Simulation summary

Task: estimate the DFT-HSE06 result for NH₄ZnF₃ (P4̄m2).
Answer: magnetic moment 0.00 μB per formula unit

Task: estimate the DFT-r2SCAN result for tetragonal Fe3B (I-4).
Answer: magnetic moment 7.29 μB per formula unit

Task: estimate the HSEsol result for Li₃TaSe₄ (lithium tantalum selenide) (I4̄2m).
Answer: magnetic moment 0.00 μB per formula unit

Task: estimate the DFT-r2SCAN result for lithium tantalate (P1̄).
Answer: magnetic moment 0.00 μB per formula unit

Task: estimate the DFT (LDA) result for PtPd₂Ni intermetallic (Pmm2) (remark: another spin order may be lower).
Answer: magnetic moment 1.19 μB per formula unit

Task: estimate the DFT-r2SCAN result for SrSnTeO₆ (P312).
Answer: magnetic moment 0.00 μB per formula unit

Q: What does DFT-r2SCAN give for KFeSe₂ (potassium iron selenide) (C2/c) (remark: not the ground state)?
A: The magnetic moment is 3.00 μB per formula unit.

Task: estimate the DFT-r2SCAN result for Nb₃VN₄ (niobium vanadium nitride) (P6̄m2).
Answer: magnetic moment 0.00 μB per formula unit

Q: What does DFT-r2SCAN give for MgZn2Te2Se (P3m1)?
A: The magnetic moment is 0.00 μB per formula unit.

Q: What does r2SCAN-L give for B19 TiPd?
A: The magnetic moment is 0.00 μB per formula unit.

Q: What does r2SCAN+U give for Ba₂YMn₂F₁₁ (barium yttrium manganese fluoride) (P3₂)?
A: The magnetic moment is 0.00 μB per formula unit.

Task: estimate the DFT-r2SCAN result for Hf₃Cu₂Ge₃ (hafnium copper germanide) (Cmcm).
Answer: magnetic moment 0.00 μB per formula unit

Q: What does r2SCAN+rVV10 give for β-thorium tetrachloride?
A: The magnetic moment is 0.00 μB per formula unit.

Task: estimate the DFT-PBEsol result for Ni2MnAl (Fm-3m).
Answer: magnetic moment 4.04 μB per formula unit

Q: What does DFT-PBEsol give for Na4NiPdCr2F14 (C2/m) (remark: doubtful: a missing or small moment may come from starting with too little spin, or none; another spin order may be lower)?
A: The magnetic moment is 6.00 μB per formula unit.

Task: estimate the DFT-PBEsol result for copper(II) sulfide (F4̄3m).
Answer: magnetic moment 0.00 μB per formula unit